{"formula": "tetragonal NdZnAsO", "sg": "P4/nmm", "xc": "DFT-r2SCAN", "Nd c-axis RMS displacement at 298 K [Å]": 0.082, "u_rms,⊥c(Nd, 298 K) [Å]": 0.074, "Zn c-axis RMS displacement at 298 K [Å]": 0.116, "u_rms,⊥c(Zn, 298 K) [Å]": 0.102, "As c-axis RMS displacement at 298 K [Å]": 0.090, "u_rms,⊥c(As, 298 K) [Å]": 0.092}
{"formula": "BaSrAs2", "sg": "P-62m", "xc": "r²SCAN+rVV10", "Ba c-axis RMS displacement at 298 K [Å]": 0.107, "u_rms,⊥c(Ba, 298 K) [Å]": 0.102, "Sr c-axis RMS displacement at 298 K [Å]": 0.109, "u_rms,⊥c(Sr, 298 K) [Å]": 0.109, "As c-axis RMS displacement at 298 K [Å]": 0.104, "u_rms,⊥c(As, 298 K) [Å]": 0.114}
{"formula": "rhombohedral CuAuF6", "sg": "R-3", "xc": "DFT-r2SCAN", "Cu c-axis RMS displacement at 298 K [Å]": 0.078, "u_rms,⊥c(Cu, 298 K) [Å]": 0.088, "Au c-axis RMS displacement at 298 K [Å]": 0.077, "u_rms,⊥c(Au, 298 K) [Å]": 0.085, "F c-axis RMS displacement at 298 K [Å]": 0.122, "u_rms,⊥c(F, 298 K) [Å]": 0.120}
{"formula": "tetragonal PtScTaO6", "sg": "P42nm", "xc": "DFT-r2SCAN", "O c-axis RMS displacement at 298 K [Å]": 0.067, "u_rms,⊥c(O, 298 K) [Å]": 0.078}
{"formula": "monoclinic NaLaCoWO6", "sg": "P21", "xc": "r²SCAN+U", "√⟨u_a²⟩ of O at 298 K [Å]": 0.087, "square root of the b-axis mean-square displacement of O at 298 K [Å]": 0.092, "O c-axis RMS displacement at 298 K [Å]": 0.089}
{"formula": "LiFeAs", "sg": "P4/nmm", "xc": "DFT-r2SCAN", "Li c-axis RMS displacement at 298 K [Å]": 0.122, "u_rms,⊥c(Li, 298 K) [Å]": 0.150, "Fe c-axis RMS displacement at 298 K [Å]": 0.091, "u_rms,⊥c(Fe, 298 K) [Å]": 0.083, "As c-axis RMS displacement at 298 K [Å]": 0.088, "u_rms,⊥c(As, 298 K) [Å]": 0.086}
{"formula": "HoCuS2", "sg": "Pnma", "xc": "DFT-r2SCAN", "√⟨u_a²⟩ of S at 298 K [Å]": 0.093, "square root of the b-axis mean-square displacement of S at 298 K [Å]": 0.089, "S c-axis RMS displacement at 298 K [Å]": 0.093}
{"formula": "perovskite terbium scandate", "xc": "DFT-r2SCAN", "√⟨u_a²⟩ of Tb at 298 K [Å]": 0.062, "square root of the b-axis mean-square displacement of Tb at 298 K [Å]": 0.078, "Tb c-axis RMS displacement at 298 K [Å]": 0.070, "√⟨u_a²⟩ of Sc at 298 K [Å]": 0.061, "square root of the b-axis mean-square displacement of Sc at 298 K [Å]": 0.063, "Sc c-axis RMS displacement at 298 K [Å]": 0.063}
{"formula": "HfTa(PO4)3", "sg": "R3c", "xc": "DFT-r2SCAN", "O c-axis RMS displacement at 298 K [Å]": 0.120, "u_rms,⊥c(O, 298 K) [Å]": 0.118}
{"formula": "trigonal bismuth monotelluride (BiTe)", "sg": "P-3m1", "xc": "r²SCAN+rVV10", "Bi c-axis RMS displacement at 298 K [Å]": 0.137, "u_rms,⊥c(Bi, 298 K) [Å]": 0.114, "Te c-axis RMS displacement at 298 K [Å]": 0.115, "u_rms,⊥c(Te, 298 K) [Å]": 0.103}
{"formula": "tetragonal Li2BaSiSe4", "sg": "I-42m", "xc": "r²SCAN+rVV10", "Se c-axis RMS displacement at 298 K [Å]": 0.115, "u_rms,⊥c(Se, 298 K) [Å]": 0.107}
{"formula": "monoclinic MnZrSe3", "sg": "C2/m", "xc": "DFT-r2SCAN", "√⟨u_a²⟩ of Se at 298 K [Å]": 0.119, "square root of the b-axis mean-square displacement of Se at 298 K [Å]": 0.111, "Se c-axis RMS displacement at 298 K [Å]": 0.116}
{"formula": "LaNiIn4", "sg": "Cmcm", "xc": "DFT-r2SCAN", "√⟨u_a²⟩ of La at 298 K [Å]": 0.086, "square root of the b-axis mean-square displacement of La at 298 K [Å]": 0.088, "La c-axis RMS displacement at 298 K [Å]": 0.104, "√⟨u_a²⟩ of Ni at 298 K [Å]": 0.097, "square root of the b-axis mean-square displacement of Ni at 298 K [Å]": 0.094, "Ni c-axis RMS displacement at 298 K [Å]": 0.092}
{"formula": "rhombohedral YAg3S3", "sg": "R-3", "xc": "DFT-r2SCAN", "Ag c-axis RMS displacement at 298 K [Å]": 0.249, "u_rms,⊥c(Ag, 298 K) [Å]": 0.184, "Y c-axis RMS displacement at 298 K [Å]": 0.122, "u_rms,⊥c(Y, 298 K) [Å]": 0.108, "S c-axis RMS displacement at 298 K [Å]": 0.134, "u_rms,⊥c(S, 298 K) [Å]": 0.117}
{"formula": "Zn4SeS3", "sg": "R3m", "xc": "DFT-r2SCAN", "Zn c-axis RMS displacement at 298 K [Å]": 0.105, "u_rms,⊥c(Zn, 298 K) [Å]": 0.106, "Se c-axis RMS displacement at 298 K [Å]": 0.093, "u_rms,⊥c(Se, 298 K) [Å]": 0.095, "S c-axis RMS displacement at 298 K [Å]": 0.091, "u_rms,⊥c(S, 298 K) [Å]": 0.091}
{"formula": "hexagonal cadmium(II) telluride (CdTe)", "sg": "P6422", "xc": "r²SCAN+rVV10", "Cd c-axis RMS displacement at 298 K [Å]": 0.143, "u_rms,⊥c(Cd, 298 K) [Å]": 0.174, "Te c-axis RMS displacement at 298 K [Å]": 0.118, "u_rms,⊥c(Te, 298 K) [Å]": 0.130}